DFT results

[r²SCAN+rVV10] single-layer SnS in contact with Re(0001) (remark: the sheet didn't stay whole): unrelaxed work of separation W_sep = 3.346 J/m², equilibrium interlayer distance d_eq = 2.569 Å, WF of the contact = 5.114 eV, vacuum level change (sheet-covered minus bare surface) = -0.384 eV
[PBEsol+DMFT at 600 K with a fixed double counting, paramagnetic] Cr8Cu3NiS16 (space group R3m, No. 160): DMFT bandgap E_g in the PM phase = 0.0 eV, highest DMFT-calculated instantaneous local moment along the quantization axis = 3.24 μB, long-time local moment from DMFT = 2.98 μB